Simulation summary

r2SCAN with spin-orbit coupling gives SrAg2GeS4 in I222 a Rashba parameter at the conduction band minimum (r2SCAN) of 0.03 eV Å and a valley splitting at the valence band maximum (r2SCAN) of 0.000 meV.